DFT results

Cs$_{2}$Ag$_{2}$F$_{5}$ (space group P4/mmm) by r2SCAN+rVV10 (remark: the magnetic order is undecided) → magnetic moment 0.32 μB per formula unit
Hg$_{7}$Cd$_{16}$RhSe$_{16}$S$_{8}$ (space group P1) by r2SCAN+rVV10 → magnetic moment 0.00 μB per formula unit
Ba$_{2}$SiOS$_{3}$ (space group P2$_{1}$/m) by PBE → total magnetic moment 0.00 μB per formula unit
RbZn$_{2}$VMoO$_{8}$ (space group P2$_{1}$/c) by r2SCAN+U → magnetic moment 0.00 μB/formula unit
Y$_{2}$SiTe (space group R-3m) by HSE06 → total moment μ$_{tot}$ 0.00 μB per formula unit
Mn$_{3}$Br$_{8}$ (space group C2/m) by r2SCAN+U+rVV10 → net magnetic moment 13.00 μB/formula unit
Ta3BeB5 (space group R32) by r2SCAN → total magnetic moment 0.00 μB per formula unit
DyPtAu (space group I4mm) by r2SCAN (remark: 4f moments left out) → total magnetic moment per formula unit 0.00 μB
NiAu$_{2}$ (space group C2/m) by PBEsol → magnetic moment 0.28 μB/formula unit
RhTe$_{6}$Cl$_{3}$ (space group R-3c) by r2SCAN+rVV10 → total spin moment per formula unit 0.00 μB
Rh$_{2}$InSi (space group P4/mmm) by r2SCAN+rVV10 → magnetic moment per formula unit 0.00 μB
Be2InSbN4 (space group Pmn21) by r2SCAN → total magnetic moment 0.00 μB/formula unit
TaZr$_{3}$Co$_{4}$ (space group Pmmm) by PBEsol (remark: another spin order may be lower) → magnetic moment 0.68 μB per formula unit
ThCl$_{2}$F$_{2}$ (space group C2/m) by r2SCAN → magnetic moment per formula unit 0.00 μB
Sc$_{4}$In$_{3}$Al (space group Im-3m) by r2SCAN (remark: the magnetic order is undecided) → magnetic moment 0.00 μB per formula unit
ScHf$_{3}$N$_{4}$ (space group Cmmm) by r2SCAN → magnetic moment per formula unit 0.00 μB
Ti$_{3}$ON (space group R3c) by r2SCAN+rVV10 → magnetic moment 0.00 μB per formula unit
Ca$_{2}$Au$_{3}$Sb (space group Pmm2) by r2SCAN → net magnetic moment 0.00 μB per formula unit
EuFeCoP2 (space group I-4m2) by rMS-RPBEl (remark: another spin order may be lower) → magnetic moment 6.96 μB per formula unit
Cs$_{2}$KMoBrF$_{5}$ (space group I4mm) by HSEsol (remark: another spin order may be lower) → net magnetic moment 3.0 μB per formula unit
LiRuGa$_{2}$ (space group Fm-3m) by r2SCAN → total magnetic moment per formula unit 0.00 μB
Ni$_{2}$CuZn (space group P4/mmm) by r2SCAN → total magnetic moment per formula unit 0.00 μB
K4Bi2O5 (space group P-1) by r2SCAN+rVV10 → total spin moment 0.00 μB/formula unit
HfNbSi (space group P4/nmm) by r2SCAN → total spin moment 0.00 μB per formula unit
NaCoTaS$_{3}$ (space group P3m1) by r2SCAN → magnetic moment 0.00 μB per formula unit
Cu4MnF7 (space group F-43m) by PBE+U (remark: another spin order may be lower) → magnetic moment 4.00 μB/formula unit
Mg$_{3}$NiTi$_{4}$O$_{12}$ (space group R-3) by r2SCAN (remark: the magnetic order is undecided) → total spin moment per formula unit 2.0 μB
Na$_{2}$LaSbS$_{4}$ (space group C2) by r2SCAN+rVV10 → net moment 0.00 μB/formula unit
Zr$_{15}$VO$_{32}$ (space group P1) by r2SCAN0 (remark: the magnetic order is undecided) → magnetic moment per formula unit 1.00 μB
Mn$_{3}$FeCr$_{8}$O$_{16}$ (space group Cm) by r2SCAN → total spin moment 1.01 μB/formula unit
CoPd (space group R-3m) by PBEsol → magnetic moment 2.16 μB per formula unit
HoPd3S4 (space group Pm-3n) by r2SCAN (remark: 4f moments left out) → total magnetic moment 0.00 μB/formula unit